DFT results

monoclinic Sr₂Hg₄AlInSi₂ (No. 5)
functional: r2SCAN meta-GGA
unit-cell volume: 480.2 Å³
number of atoms in the cell: 20

trigonal InAuSb₂ (No. 156)
functional: GGA-PBE
cell volume: 131.2 Å³
number of formula units Z: 1